Calculated properties

* ZrNbFe4 (210) surface (#216): r2SCAN surface energy per unit area 2.63 J/m^2
* BaGa4O7 (21-30) surface (#176): r2SCAN surface energy per unit area 1.16 J/m^2
* Ca2Cu7Al3 (10-2) surface (#10): r2SCAN surface energy per unit area 1.37 J/m^2
* CaAl3 (10-13) surface (#194): r2SCAN surface energy per unit area 0.94 J/m^2
* SrSn2As2 (11-20) surface (#166), 8.4 Å film: HISS+SOC (remark: doubtful: it includes the strain energy of another functional's geometry) surface energy per unit area 0.54 J/m^2
* Mg2ZnIn (P4/mmm), (100) surface, ending in half a plane of ZnIn over 2 Mg: r2SCAN surface energy per unit area 0.78 J/m^2
* Sc4IrIn3 (001) surface (#123): r2SCAN+rVV10 surface energy per unit area 1.57 J/m^2
* WMo2Ge4Si2 (110) surface (#42), 8.0 Å film: MACE-MPA-0 (machine-learned potential) surface energy per unit area 1.73 J/m^2
* Rb4Hf5O12 (0001) surface (#147): r2SCAN+rVV10 surface energy per unit area 0.37 J/m^2
* YPd2ZnGa2 (P-3m1), (11-20) surface, 8.5 Å film: r2SCAN+SOC (remark: doubtful: it includes the strain energy of another functional's geometry) surface energy per unit area 1.34 J/m^2
* Ba2ZnS3 (Pnma), (013) surface, ending in Zn over Ba: r2SCAN+rVV10 surface energy per unit area 0.53 J/m^2
* Fe4Pt3Ni (P4/mmm), (110) surface, 5.6 Å film: r2SCAN surface energy per unit area 2.29 J/m^2
* CsRb2AuPb2Sn2 (Pmmn), (210) surface: r2SCAN+rVV10 (remark: may be polar) surface energy per unit area 0.35 J/m^2
* Ti6WIr5 (010) surface (#65), 19.3 Å film: PET-OMat-S (machine-learned potential) surface energy per unit area 1.83 J/m^2
* C14 Mo2Co3Si (0001) surface, no spin: PBEsol surface energy per unit area 2.97 J/m^2
* Pt8Te (001) surface (#139), 7.9 Å film: PET-OMat-S (machine-learned potential) surface energy per unit area 1.37 J/m^2
* V2FePt3 (Cmmm), (010) surface, ending in VPt over FePt: r2SCAN surface energy per unit area 2.50 J/m^2
* WGeAs (20-1) surface (#12): r2SCAN surface energy per unit area 1.34 J/m^2
* ScFeGe (11-21) surface (#189): r2SCAN surface energy per unit area 1.55 J/m^2
* Cu2MoO4 (001) surface (#70), Cu termination above 2 O: r2SCAN surface energy per unit area 0.21 J/m^2
* LiBaYTe3 (Cmcm), (130) surface: r2SCAN+rVV10 surface energy per unit area 0.48 J/m^2
* zinc-blende GeSi (F-43m), (210) surface: r2SCAN surface energy per unit area 1.38 J/m^2
* Nb5Ni4P4 (001) surface (#87), Nb5Ni4P4 termination above Nb5Ni4P4: r2SCAN surface energy per unit area 2.53 J/m^2
* C10H20CaN2O8S2 (011) surface (#2), O termination above 2 H: r2SCAN+rVV10 surface energy per unit area 0.25 J/m^2
* pyrite-type PbO2 (311) surface, O termination above Pb2O2: r2SCAN surface energy per unit area 0.85 J/m^2
* tetragonal spinel CuMn2O4 (001) surface, half a plane of Cu termination above 2 O: r2SCAN surface energy per unit area 0.75 J/m^2
* K2TiTeO6 (311) surface (#225): r2SCAN (remark: may be polar) surface energy per unit area 1.02 J/m^2
* Ti4AgGa7Al4 (Pmmm), (001) surface, another cut: r2SCAN surface energy per unit area 1.47 J/m^2
* Mg2C3 (Pnnm), (001) surface: r2SCAN surface energy per unit area 1.15 J/m^2
* Mn2Co4B3 (Pmma), (201) surface: r2SCAN surface energy per unit area 2.61 J/m^2
* Mo3Co3Al2 (R32), (10-10) surface, 4.0 Å film: HSE12s (remark: doubtful: it includes the strain energy of another functional's geometry) surface energy per unit area 2.36 J/m^2
* LuZrSb (001) surface (#139), Lu termination above Sb: r2SCAN surface energy per unit area 0.90 J/m^2